{"formula": "C₂₀H₂₀N₂NiO₁₀", "sg": "P-1", "xc": "r²SCAN+rVV10", "formation energy relative to the convex hull [meV per atom]": 135, "cohesive energy [eV per atom]": 5.09, "ρ [g/cm3]": 1.78}
{"formula": "Rb2SnBr2Cl4", "sg": "I4/mmm", "xc": "r²SCAN+rVV10", "formation energy relative to the convex hull [meV per atom]": 5, "cohesive energy [eV per atom]": 3.17, "ρ [g/cm3]": 3.68, "spin-orbit-corrected formation energy per atom [eV per atom]": -1.681}
{"formula": "PuCu₂Ag₃O₆", "sg": "C2/m", "xc": "r²SCAN+U", "formation energy relative to the convex hull [meV per atom]": 88, "ρ [g/cm3]": 7.97}
{"formula": "CrMn₁₅O₃₂", "sg": "C2/m", "xc": "r²SCAN+U", "formation energy relative to the convex hull [meV per atom]": 80, "ρ [g/cm3]": 4.37}
{"formula": "Sr₂Fe₂P₃O₁₂F₂", "sg": "P-1", "xc": "r²SCAN+U", "formation energy relative to the convex hull [meV per atom]": 35, "ρ [g/cm3]": 3.75}
{"formula": "In₄K₁₄O₁₃", "sg": "P2₁/c", "xc": "r²SCAN", "formation energy relative to the convex hull [meV per atom]": 5, "cohesive energy [eV per atom]": 3.42, "ρ [g/cm3]": 3.16}
{"formula": "Bi₂DyO₄I", "sg": "P4/mmm", "xc": "r²SCAN", "remark": "4f levels left out", "formation energy relative to the convex hull [meV per atom]": 0.0, "ρ [g/cm3]": 8.67, "spin-orbit-corrected formation energy per atom [eV per atom]": -2.013}
{"formula": "Al₆Ge₅", "sg": "R-3c", "xc": "r²SCAN", "formation energy relative to the convex hull [meV per atom]": 47, "cohesive energy [eV per atom]": 3.68, "ρ [g/cm3]": 3.95}
{"formula": "Mg7Si8O22F2", "sg": "Pnnm", "xc": "r²SCAN", "formation energy relative to the convex hull [meV per atom]": 0.0, "cohesive energy [eV per atom]": 6.04, "ρ [g/cm3]": 2.94}
{"formula": "VIn₂TlCl₆", "sg": "P2₁/c", "xc": "r²SCAN+U+rVV10", "formation energy relative to the convex hull [meV per atom]": 89, "ρ [g/cm3]": 4.30, "spin-orbit-corrected formation energy per atom [eV per atom]": -1.190}
{"formula": "EuZrI6", "sg": "C2/c", "xc": "r²SCAN+rVV10", "formation energy relative to the convex hull [meV per atom]": 1, "cohesive energy [eV per atom]": 3.49, "ρ [g/cm3]": 4.96, "spin-orbit-corrected formation energy per atom [eV per atom]": -1.341}
{"formula": "K2LiAgF6", "sg": "Fm-3m", "xc": "r²SCAN", "formation energy relative to the convex hull [meV per atom]": 0.0, "cohesive energy [eV per atom]": 3.53, "ρ [g/cm3]": 3.75}
{"formula": "TiLi₁₁P₅", "sg": "Cm", "xc": "r²SCAN", "formation energy relative to the convex hull [meV per atom]": 19, "cohesive energy [eV per atom]": 3.12, "ρ [g/cm3]": 1.78}
{"formula": "CdRb₃B₅O₁₀", "sg": "P2₁/c", "xc": "r²SCAN", "formation energy relative to the convex hull [meV per atom]": 0.0, "cohesive energy [eV per atom]": 5.69, "ρ [g/cm3]": 3.38}
{"formula": "Cs₆OBr₄", "sg": "R-3c", "xc": "r²SCAN+rVV10", "formation energy relative to the convex hull [meV per atom]": 12, "cohesive energy [eV per atom]": 3.05, "ρ [g/cm3]": 4.12}
{"formula": "CoYBa₂O₅", "sg": "P2₁/c", "xc": "r²SCAN+U", "formation energy relative to the convex hull [meV per atom]": 2, "ρ [g/cm3]": 5.59}